Simulation summary

formula	space group	system	functional	remark	result
Ag2InAlO4	P-3m1	electrons	r2SCAN+SOC	The undoped crystal's own electrons and holes change the coefficient by 10 μV/K or more up to 10¹⁸ per cm³ at 900 K, and the second set's often at heavier doping and lower temperature too. Those values hang on the gap, and on giving electrons and holes the same relaxation time. r2SCAN usually makes a gap too narrow. HSE06 gives these bands a gap of 2.03 eV	(S²σ/τ)_max at T = 300 K 2.6 ×10¹⁰ W/(m K² s); (S²σ/τ)_max at T = 600 K 7.1 ×10¹⁰ W/(m K² s); (S²σ/τ)_max at T = 900 K 12 ×10¹⁰ W/(m K² s)
Ca5(PO4)3Br	P63/m	-	r2SCAN+SOC	-	Eg (r2SCAN+SOC) 5.56 eV
Cs3GaSn4	Pmmn	-	r²SCAN	-	electronic density of states N(EF) with SO coupling 0.39 per eV per atom
InGaNAs	P3m1	(11-20) surface, 3.8 Å film	r²SCAN	-	mean NN distance 2.031 angstrom; film thickness t from the outermost nuclear positions 2.938 angstrom; shortest interatomic distance 1.833 angstrom
rhombohedral FeF3	R-3c	-	HSE06	-	computed minimum direct band gap 5.41 eV
YRu2	P63/mmc	-	r²SCAN	-	μ0M 0.036 T; P(EF) -11 %
Cs2ReBr6	Fm-3m	-	r2SCAN+rVV10 shifted to the HSE06 gap	-	direct absorption onset at α = 10 μm⁻¹ 3.13 eV; α_direct at λ = 589 nm 0.00 per μm; photovoltaic efficiency limit of a 0.5 μm film from direct optical transitions 2.4 %
Ru3WV2	P4/mmm, tetragonal	-	r²SCAN	-	imaginary dielectric function ε2 (interband only) at 3 eV 33; imaginary dielectric function ε2 (interband only) at 5 eV 14
CaInSn	P21/c	-	r²SCAN	-	spectral reflectance R(λ) at 450 nm 63 %; spectral reflectance R(λ) at 550 nm 62 %; spectral reflectance R(λ) at 633 nm 59 %; spectral reflectance R(λ) at 650 nm 58 %
AlIrU	P-62m, hexagonal	-	r²SCAN	-	formation enthalpy -0.81 eV/atom
Fe8HfMg3	R3m, rhombohedral	-	r²SCAN	-	electronic density of states N(EF) with SO coupling 0.77 per eV per atom; binding energy per atom relative to free atoms (SOC included) 3.94 eV/atom
C4H14N16O2	P-1	-	r2SCAN+rVV10	-	average atomic basin volume of carbon from Bader analysis 5.3 Å³; average atomic basin volume of hydrogen from Bader analysis 2.8 Å³; average atomic basin volume of oxygen from Bader analysis 16.0 Å³; average atomic basin volume of nitrogen from Bader analysis 13.2 Å³